First-principles data

Task: estimate the r²SCAN result for cubic NiGaSn (F$\bar{4}$3m, No. 216).
Answer: C$_{11}$ 169 GPa, C$_{12}$ 79.2 GPa and C$_{44}$ 47.4 GPa

Task: estimate the r²SCAN result for aragonite-type neodymium borate.
Answer: C$_{44}$ 72.2 GPa, C$_{55}$ 73.2 GPa and C$_{66}$ 41.4 GPa

Task: estimate the r2SCAN+U result for monoclinic Zn$_{2}$CrWO$_{6}$ (P2$_{1}$/c, No. 14).
Answer: C$_{44}$ 73.5 GPa, C$_{55}$ 91.1 GPa, C$_{66}$ 117 GPa, C$_{15}$ 4.3 GPa, C$_{25}$ -4.7 GPa and C$_{35}$ -1.0 GPa

Task: estimate the r²SCAN result for monoclinic La$_{4}$IrIn$_{2}$ (C2/m, No. 12).
Answer: C$_{11}$ 46.6 GPa, C$_{12}$ 40.4 GPa, C$_{13}$ 33.0 GPa, C$_{22}$ 73.9 GPa, C$_{23}$ 47.4 GPa and C$_{33}$ 77.9 GPa

Q: What does r²SCAN give for rhombohedral Nb$_{7}$Mn$_{6}$ (R$\bar{3}$m, No. 166)?
A: The C$_{11}$ is 248 GPa, the C$_{12}$ is 65.5 GPa, the C$_{13}$ is 89.6 GPa, the C$_{33}$ is 218 GPa, the C$_{44}$ is 61.2 GPa and the C$_{14}$ is 1.6 GPa.

Task: estimate the r2SCAN+rVV10 result for Ta3SBr7 (Cm).
Answer: C$_{44}$ 8.4 GPa, C$_{55}$ 9.2 GPa, C$_{66}$ 41.5 GPa, C$_{15}$ -2.4 GPa, C$_{25}$ 2.5 GPa and C$_{35}$ -0.3 GPa

Q: What does r²SCAN give for CaRhGe3 (I4mm)?
A: The C$_{11}$ is 135 GPa, the C$_{12}$ is 61.3 GPa, the C$_{13}$ is 74.9 GPa, the C$_{33}$ is 152 GPa, the C$_{44}$ is 31.2 GPa and the C$_{66}$ is 32.3 GPa.

Q: What does r2SCAN+U give for tetragonal MnNbMoO$_{6}$ (P4$_{2}$nm, No. 102)?
A: The C$_{11}$ is 238 GPa, the C$_{12}$ is 145 GPa, the C$_{13}$ is 134 GPa, the C$_{33}$ is 298 GPa, the C$_{44}$ is 65.2 GPa and the C$_{66}$ is 171 GPa.

Q: What does r2SCAN+U give for Ca2FeReO6 (P21/c)?
A: The C$_{46}$ is 2.1 GPa.

Q: What does r²SCAN give for Ti2Pd3Au4 (C2/m)?
A: The C$_{11}$ is 249 GPa, the C$_{12}$ is 151 GPa, the C$_{13}$ is 121 GPa, the C$_{22}$ is 229 GPa, the C$_{23}$ is 169 GPa and the C$_{33}$ is 240 GPa.

Q: What does r²SCAN give for rhombohedral Tl$_{2}$PbOsO$_{6}$ (R$\bar{3}$, No. 148) (remark: elastically unstable)?
A: The C$_{11}$ is 91.6 GPa, the C$_{12}$ is 79.8 GPa, the C$_{13}$ is 47.3 GPa, the C$_{33}$ is 71.4 GPa, the C$_{44}$ is 11.8 GPa and the C$_{14}$ is -7.2 GPa.

Task: estimate the r²SCAN result for cubic MgPdPtCu (F$\bar{4}$3m, No. 216).
Answer: C$_{11}$ 184 GPa, C$_{12}$ 138 GPa and C$_{44}$ 93.9 GPa

Task: estimate the r²SCAN result for Ag2F3 (C2/c).
Answer: C$_{11}$ 52.9 GPa, C$_{12}$ 47.1 GPa, C$_{13}$ 58.3 GPa, C$_{22}$ 79.3 GPa, C$_{23}$ 67.6 GPa and C$_{33}$ 115 GPa

Task: estimate the r2SCAN+rVV10 result for C10H26IKN2O6 (P-1).
Answer: C$_{45}$ -1.1 GPa, C$_{46}$ -0.5 GPa and C$_{56}$ 1.9 GPa

Q: What does r²SCAN give for orthorhombic FeRuIr$_{4}$ (Pmmm, No. 47)?
A: The C$_{44}$ is 210 GPa, the C$_{55}$ is 111 GPa and the C$_{66}$ is 240 GPa.

Task: estimate the r²SCAN result for triclinic AgTi$_{4}$(PO$_{4}$)$_{6}$ (P$\bar{1}$, No. 2).
Answer: C$_{24}$ -7.5 GPa, C$_{25}$ -5.2 GPa, C$_{26}$ -4.1 GPa, C$_{34}$ 0.2 GPa, C$_{35}$ -0.4 GPa and C$_{36}$ -3.2 GPa